Simulation summary

Formula & Space group & System & Theory & Remark & Result \\
\hline
Ba$_{3}$S$_{6}$Sc$_{2}$ & I4/mmm & hole carriers & r2SCAN+SOC & - & thermoelectric power (TEP) at 600 K with doping of 1e+18 per cubic centimetre 556 μV K⁻¹; thermoelectric power (TEP) at 600 K with doping of 1e+19 per cubic centimetre 358 μV K⁻¹; thermoelectric power (TEP) at 600 K with doping of 1e+20 per cubic centimetre 169 μV K⁻¹; thermoelectric power (TEP) at 600 K with doping of 1e+21 per cubic centimetre 57 μV K⁻¹ \\
6H-Ba$_{3}$O$_{9}$SrTa$_{2}$ & - & hole carriers & r2SCAN+SOC & The holes are so heavy that they may hop rather than move in bands, which the calculation assumes & thermoelectric power (TEP) at 600 K with doping of 1e+18 per cubic centimetre 834 μV K⁻¹; thermoelectric power (TEP) at 600 K with doping of 1e+19 per cubic centimetre 635 μV K⁻¹; thermoelectric power (TEP) at 600 K with doping of 1e+20 per cubic centimetre 436 μV K⁻¹; thermoelectric power (TEP) at 600 K with doping of 1e+21 per cubic centimetre 235 μV K⁻¹ \\
Al$_{3}$Na$_{7}$O$_{8}$ & P$\bar{1}$ & mobile electrons & r2SCAN+SOC & - & thermoelectric power (TEP) at 600 K with doping of 1e+18 per cubic centimetre -478 μV K⁻¹; thermoelectric power (TEP) at 600 K with doping of 1e+19 per cubic centimetre -282 μV K⁻¹; thermoelectric power (TEP) at 600 K with doping of 1e+20 per cubic centimetre -114 μV K⁻¹ \\
YCuOS & P4/nmm & electrons & r2SCAN+SOC & - & thermoelectric power (TEP) at 600 K with doping of 1e+18 per cubic centimetre -469 μV K⁻¹; thermoelectric power (TEP) at 600 K with doping of 1e+19 per cubic centimetre -275 μV K⁻¹; thermoelectric power (TEP) at 600 K with doping of 1e+20 per cubic centimetre -114 μV K⁻¹ \\
CsHS2O7 & P-1 & electrons & HSE06+SOC & - & thermoelectric power (TEP) at 600 K with doping of 1e+18 per cubic centimetre -508 μV K⁻¹; thermoelectric power (TEP) at 600 K with doping of 1e+19 per cubic centimetre -312 μV K⁻¹; thermoelectric power (TEP) at 600 K with doping of 1e+20 per cubic centimetre -134 μV K⁻¹ \\
AgInP$_{2}$Se$_{6}$ & P$\bar{3}$1c & hole carriers & r2SCAN+SOC & The undoped crystal's own electrons and holes change the coefficient by 10 μV/K or more up to 10¹⁹ per cm³ at 900 K, and the second set's often at heavier doping and lower temperature too. Those values hang on the gap, and on giving electrons and holes the same relaxation time. r2SCAN usually makes a gap too narrow. HSE06 gives these bands a gap of 1.42 eV & thermoelectric power (TEP) at 600 K with doping of 1e+18 per cubic centimetre 733 μV K⁻¹; thermoelectric power (TEP) at 600 K with doping of 1e+19 per cubic centimetre 536 μV K⁻¹; thermoelectric power (TEP) at 600 K with doping of 1e+20 per cubic centimetre 339 μV K⁻¹; thermoelectric power (TEP) at 600 K with doping of 1e+21 per cubic centimetre 152 μV K⁻¹ \\
CuGaCOCl4 & P-1 & electrons & HSE06+SOC & - & thermoelectric power (TEP) at 600 K with doping of 1e+18 per cubic centimetre -695 μV K⁻¹; thermoelectric power (TEP) at 600 K with doping of 1e+19 per cubic centimetre -497 μV K⁻¹; thermoelectric power (TEP) at 600 K with doping of 1e+20 per cubic centimetre -301 μV K⁻¹; thermoelectric power (TEP) at 600 K with doping of 1e+21 per cubic centimetre -117 μV K⁻¹ \\
ZrP2O7 & Pnnm & electrons & HSE06+SOC & - & thermoelectric power (TEP) at 600 K with doping of 1e+18 per cubic centimetre -585 μV K⁻¹; thermoelectric power (TEP) at 600 K with doping of 1e+19 per cubic centimetre -388 μV K⁻¹; thermoelectric power (TEP) at 600 K with doping of 1e+20 per cubic centimetre -206 μV K⁻¹; thermoelectric power (TEP) at 600 K with doping of 1e+21 per cubic centimetre -107 μV K⁻¹ \\
delafossite silver aluminium oxide & R$\bar{3}$m & hole carriers & HSE06+SOC & - & thermoelectric power (TEP) at 600 K with doping of 1e+18 per cubic centimetre 817 μV K⁻¹; thermoelectric power (TEP) at 600 K with doping of 1e+19 per cubic centimetre 619 μV K⁻¹; thermoelectric power (TEP) at 600 K with doping of 1e+20 per cubic centimetre 421 μV K⁻¹; thermoelectric power (TEP) at 600 K with doping of 1e+21 per cubic centimetre 223 μV K⁻¹ \\
Ag$_{2}$SnTe$_{3}$ & Cmc2$_{1}$ & mobile electrons & HSE06+SOC & - & thermoelectric power (TEP) at 600 K with doping of 1e+18 per cubic centimetre -286 μV K⁻¹; thermoelectric power (TEP) at 600 K with doping of 1e+19 per cubic centimetre -166 μV K⁻¹; thermoelectric power (TEP) at 600 K with doping of 1e+20 per cubic centimetre -137 μV K⁻¹; thermoelectric power (TEP) at 600 K with doping of 1e+21 per cubic centimetre -60 μV K⁻¹ \\
karrooite (MgTi2O5) & Cmcm & electrons & r2SCAN+SOC & - & thermoelectric power (TEP) at 600 K with doping of 1e+18 per cubic centimetre -736 μV K⁻¹; thermoelectric power (TEP) at 600 K with doping of 1e+19 per cubic centimetre -537 μV K⁻¹; thermoelectric power (TEP) at 600 K with doping of 1e+20 per cubic centimetre -339 μV K⁻¹; thermoelectric power (TEP) at 600 K with doping of 1e+21 per cubic centimetre -145 μV K⁻¹ \\
B$_{3}$Ca$_{4}$LiN$_{6}$ & Im$\bar{3}$m & hole carriers & HSE06+SOC & - & thermoelectric power (TEP) at 600 K with doping of 1e+18 per cubic centimetre 652 μV K⁻¹; thermoelectric power (TEP) at 600 K with doping of 1e+19 per cubic centimetre 454 μV K⁻¹; thermoelectric power (TEP) at 600 K with doping of 1e+20 per cubic centimetre 260 μV K⁻¹; thermoelectric power (TEP) at 600 K with doping of 1e+21 per cubic centimetre 99 μV K⁻¹ \\
ClCuSe$_{2}$ & P2$_{1}$/c & hole carriers & r2SCAN+SOC & The undoped crystal's own electrons and holes change the coefficient by 10 μV/K or more up to 10¹⁸ per cm³ at 600 K and up to 10¹⁹ at 900 K, and the second set's often at heavier doping and lower temperature too. Those values, of which some even have their sign reversed, hang on the gap, and on giving electrons and holes the same relaxation time. r2SCAN usually makes a gap too narrow & thermoelectric power (TEP) at 600 K with doping of 1e+18 per cubic centimetre 537 μV K⁻¹; thermoelectric power (TEP) at 600 K with doping of 1e+19 per cubic centimetre 528 μV K⁻¹; thermoelectric power (TEP) at 600 K with doping of 1e+20 per cubic centimetre 334 μV K⁻¹; thermoelectric power (TEP) at 600 K with doping of 1e+21 per cubic centimetre 152 μV K⁻¹ \\
Ba$_{4}$Bi$_{3}$O$_{12}$Sb & C2/m & hole carriers & r2SCAN+SOC & The undoped crystal's own electrons and holes change the coefficient by 10 μV/K or more up to 10¹⁸ per cm³ at 900 K, and the second set's often at heavier doping and lower temperature too. Those values hang on the gap, and on giving electrons and holes the same relaxation time. r2SCAN usually makes a gap too narrow. HSE06 gives these bands a gap of 1.33 eV & thermoelectric power (TEP) at 600 K with doping of 1e+18 per cubic centimetre 693 μV K⁻¹; thermoelectric power (TEP) at 600 K with doping of 1e+19 per cubic centimetre 496 μV K⁻¹; thermoelectric power (TEP) at 600 K with doping of 1e+20 per cubic centimetre 298 μV K⁻¹; thermoelectric power (TEP) at 600 K with doping of 1e+21 per cubic centimetre 105 μV K⁻¹ \\
löllingite (iron diarsenide) & - & hole carriers & HSE06+SOC & - & thermoelectric power (TEP) at 600 K with doping of 1e+18 per cubic centimetre 609 μV K⁻¹; thermoelectric power (TEP) at 600 K with doping of 1e+19 per cubic centimetre 413 μV K⁻¹ \\
ZnTiTeO6 & P-31c & p-type conduction & HSE06+SOC & - & thermoelectric power (TEP) at 600 K with doping of 1e+18 per cubic centimetre 856 μV K⁻¹; thermoelectric power (TEP) at 600 K with doping of 1e+19 per cubic centimetre 658 μV K⁻¹; thermoelectric power (TEP) at 600 K with doping of 1e+20 per cubic centimetre 459 μV K⁻¹; thermoelectric power (TEP) at 600 K with doping of 1e+21 per cubic centimetre 261 μV K⁻¹ \\